Crystal & Symmetry & Theory & Result \\
\hline
TiZnCl$_{6}$ & #148 & r2SCAN & conventional cell volume (hexagonal axes) 525.4 Å³; number of atoms in the cell 24; volume per atom 21.89 Å³ \\
Sc$_{2}$MgN$_{2}$F$_{2}$ & #216 & PBE & conventional cell volume 754.9 Å³; number of atoms in the cell 56 \\
WO$_{2}$ & #194 & rev-vdW-DF2 & conventional cell volume (Z = 2) 69.73 Å³ \\
TiBe12 & I4/mmm & BLYP & conventional cell volume (Z = 2) 224.1 Å³ \\
Ag$_{3}$ClBr$_{2}$ & #187 & PBEsol & conventional cell volume (Z = 1) 134.0 Å³ \\
CdTbCsSe$_{3}$ & #63 & r2SCAN+rVV10 & conventional cell volume (Z = 4) 746.4 Å³ \\
Mg$_{5}$S$_{2}$Se$_{2}$Te & #160 & AM05 & conventional cell volume (hexagonal axes) 785.5 Å³; number of atoms in the cell 30 \\
Mg2GeS4 & Pnma & r2SCAN & conventional cell volume 574.6 Å³; number of atoms in the cell 28; volume per atom 20.52 Å³ \\
Bi$_{2}$Sn$_{2}$Ca & #166 & PET-OMat-S (machine-learned potential) & conventional cell volume (hexagonal axes, 15 atoms) 500.8 Å³; volume per atom 33.39 Å³ \\
GdY3Fe4O12 & Pm & r2SCAN+U & conventional cell volume 227.2 Å³; number of formula units Z 1 \\
Al$_{5}$InN$_{3}$As$_{3}$ & #156 & PBEsol & conventional cell volume 195.5 Å³; number of atoms in the cell 12 \\
V$_{11}$MnN$_{6}$H$_{2}$ & #6 & r2SCAN & conventional cell volume (20 atoms) 188.6 Å³; volume per atom 9.430 Å³ \\
GaP & - & PBE+D4 & conventional cell volume 161.4 Å³; number of formula units Z 4; volume per atom 20.18 Å³ \\
Y$_{2}$Ba$_{3}$F$_{12}$ & #127 & r2SCAN & conventional cell volume (Z = 2) 533.1 Å³ \\
MgCdSSe & #160 & LDA & conventional cell volume (hexagonal axes) 295.4 Å³; number of atoms in the cell 12; volume per atom 24.62 Å³ \\
Mg$_{2}$Sr$_{3}$BaAs$_{2}$P$_{2}$ & #8 & r2SCAN & conventional cell volume 578.2 Å³; number of formula units Z 2 \\
Al$_{6}$PtY$_{2}$Si$_{4}$ & #166 & r2SCAN & conventional cell volume (hexagonal axes, Z = 3) 758.9 Å³ \\
BaSrO$_{4}$ & #12 & PET-MAD-S 1.6 (machine-learned potential) & conventional cell volume 182.4 Å³; number of formula units Z 2 \\
MgSr$_{2}$P$_{2}$ & #36 & PBEsol & conventional cell volume (20 atoms) 524.2 Å³; volume per atom 26.21 Å³ \\
CoLa$_{2}$Ba & #12 & r2SCAN & conventional cell volume (8 atoms) 298.2 Å³ \\
K2Si4O9 & P63/m & HSE06 & conventional cell volume (Z = 2) 363.9 Å³ \\
Pt$_{3}$Ru$_{2}$ & #166 & PET-OMat-S (machine-learned potential) & conventional cell volume (hexagonal axes, 15 atoms) 223.1 Å³ \\
C$_{12}$H$_{22}$O$_{2}$ & #4 & r2SCAN+rVV10 & conventional cell volume (72 atoms) 561.6 Å³ \\
Cr$_{2}$MnNiO$_{6}$ & #146 & PBE & conventional cell volume (hexagonal axes) 290.4 Å³; number of formula units Z 3 \\
YRh2InGe & P4/nmm & SevenNet-0 (machine-learned potential) & conventional cell volume 192.1 Å³; number of atoms in the cell 10; volume per atom 19.21 Å³ \\
Pb$_{3}$SI$_{3}$Br & #11 & PBE & conventional cell volume 606.1 Å³; number of formula units Z 2 \\
CrFe$_{2}$BiO$_{6}$ & #146 & r2SCAN+U & conventional cell volume (hexagonal axes, 30 atoms) 339.3 Å³ \\
SnPdU & #194 & PET-OMat-S (machine-learned potential) & conventional cell volume 125.6 Å³; number of atoms in the cell 6 \\
Ba2BiSb2 & Immm & PBEsol & conventional cell volume 357.9 Å³; number of atoms in the cell 10; volume per atom 35.79 Å³ \\
FeBi$_{2}$AlO$_{6}$ & #12 & PET-OMat-S (machine-learned potential) & conventional cell volume 240.8 Å³; number of formula units Z 2; volume per atom 12.04 Å³ \\
Ni$_{16}$Mn$_{3}$Cr$_{3}$Si$_{7}$ & #160 & r2SCAN & conventional cell volume (hexagonal axes) 1009 Å³; number of formula units Z 3 \\
V3Mo3Ge2 & Pmm2 & r2SCAN & conventional cell volume 113.5 Å³; number of formula units Z 1 \\